Calculated properties

crystal; space group; case; theory; remark; result; experimental value
Cs3U2O10As; C2/c, No. 15; -; r²SCAN; -; "energy above hull 0.0 meV/atom; cohesive energy 5.42 eV/atom; density 5.60 g/cm³; formation energy with spin-orbit coupling -2.675 eV/atom"; -
Zr; P63/mmc, No. 194; (10-10) face, terminated by a half layer of Zr over Zr; r²SCAN; -; work function 3.62 eV; Zr (phase not stated): work function = 4.1 eV (polycrystal, Richardson value with fitted prefactor, thermionic emission)
Rh2Nb5Ta; P-4m2, No. 115; -; r²SCAN; metallic, and in good metals electrons carry most of the heat; "bulk over shear modulus 2.21; longitudinal sound speed 5.80 km/s; transverse sound speed 3.08 km/s; mean sound speed 3.45 km/s; Debye temperature 399 K; minimum lattice thermal conductivity 1.0 W/(m K)"; -
ZnNa2SiSe4; I-4, No. 82; -; r²SCAN; -; mean electron mass 0.25 m_e; -
ScB12 on AlN(10-10); -; -; r²SCAN with HSE06 band edges; this method failed its lab check; "electron barrier 2.36 eV; hole barrier 3.25 eV"; -
Ag2BaSiSeS3; P1, No. 1; valence-band holes; HSE06 with spin–orbit coupling; -; "Seebeck coefficient at 900 K (doping 1e+18 per cm³) 534 μV/K; Seebeck coefficient at 900 K (doping 1e+19 per cm³) 338 μV/K; Seebeck coefficient at 900 K (doping 1e+20 per cm³) 157 μV/K"; -
Mg2SrP2; P-3m1, No. 164; -; r²SCAN shifted to the HSE06 gap; -; "calculated onset above band gap 0.87 eV; onset of direct absorption at 10 per μm 3.17 eV; direct absorption at 589 nm 0.00 per μm; efficiency of an ideal solar cell 0.5 μm thick by direct absorption 3.1 %"; -
Cd2Tl3Cl7; I4/mmm, No. 139; -; SevenNet-0 (machine-learned potential); without LO-TO splitting; top optical phonon 218 cm-1; -